Calculations on orthorhombic BaBrLaO2 (Cmmm) with r2SCAN+D3 yield a formation energy of -3.19 eV per atom.
Calculations on K4MgCr2F11 (P4/mmm) with r2SCAN+U yield a volume of 14.6 Å³ per atom.